DFT results

Task: estimate the r2SCAN meta-GGA result for the (0001) facet of D88 pentatitanium trisilicide.
Answer: r2SCAN energy change on adsorption of H2O without dissociation -0.99 eV